DFT results

When GdK₃F₆ (P2₁/c, no. 14) is calculated with r2SCAN and HSE06, the vibrational frequency with the highest IR intensity is 347 cm⁻¹, the maximum IR mode intensity is 317 km/mol, the total intensity of the IR-active modes is 1895 km/mol and the maximum polar-mode LO frequency ωLO is 441 cm⁻¹.